Ag2GaBO4 [I-4] by r2SCAN meta-GGA → heat capacity at constant volume (50 K) 43.2 J/(mol K), heat capacity at constant volume (100 K) 76.0 J/(mol K), heat capacity at constant volume (200 K) 117.6 J/(mol K), heat capacity at constant volume (298 K) 144.8 J/(mol K), heat capacity at constant volume (600 K) 180.0 J/(mol K), heat capacity at constant volume (1000 K) 192.0 J/(mol K)
SrBi2O4 [C2/m] by r2SCAN+rVV10 → heat capacity at constant volume (50 K) 44.1 J/(mol K), heat capacity at constant volume (100 K) 84.0 J/(mol K), heat capacity at constant volume (200 K) 127.4 J/(mol K), heat capacity at constant volume (298 K) 147.0 J/(mol K), heat capacity at constant volume (600 K) 166.6 J/(mol K), heat capacity at constant volume (1000 K) 171.5 J/(mol K); vs experiment: heat capacity = 155.6 J/(mol K) (298.15 K)